Calculated properties

With r2SCAN, we obtain for NiFeTe3 in P-6c2 a convex hull distance ΔE$_{hull}$ of 114 meV/atom, a cohesive energy (E$_{coh}$) of 3.30 eV per atom, an electronic density of states at the Fermi level N(E$_F$) of 0.64 per eV per atom, a bare Sommerfeld coefficient of 7.55 mJ/(mol K²), a crystal density of 7.47 g/cm³ and a heat of formation with spin-orbit effects included of -0.073 eV per atom.
With r2SCAN+rVV10, we obtain for AgIn$_3$As$_2$S$_2$ in P-4m2 a heat capacity at constant volume (50 K) of 74.4 J/(mol K), a heat capacity at constant volume (100 K) of 129.6 J/(mol K), a heat capacity at constant volume (200 K) of 175.2 J/(mol K), a heat capacity at constant volume (298 K) of 187.2 J/(mol K), a heat capacity at constant volume (600 K) of 196.8 J/(mol K) and a heat capacity at constant volume (1000 K) of 198.4 J/(mol K).
Calculations on Sc4CoAu in C2/c with r2SCAN yield a convex hull distance ΔE$_{hull}$ of 50 meV/atom, a cohesive energy (E$_{coh}$) of 4.45 eV per atom, an electronic density of states at the Fermi level N(E$_F$) of 0.87 per eV per atom, a bare Sommerfeld coefficient of 12.24 mJ/(mol K²), a crystal density of 5.94 g/cm³ and a heat of formation with spin-orbit effects included of -0.424 eV per atom.
Calculations on Tl$_2$Np$_2$TiS$_6$ in C2/m with r2SCAN+rVV10 yield a convex hull distance ΔE$_{hull}$ of 68 meV/atom, a cohesive energy (E$_{coh}$) of 4.91 eV per atom, an electronic density of states at the Fermi level N(E$_F$) of 0.06 per eV per atom, a bare Sommerfeld coefficient of 1.4 mJ/(mol K²), a crystal density of 6.42 g/cm³ and a heat of formation with spin-orbit effects included of -1.399 eV per atom.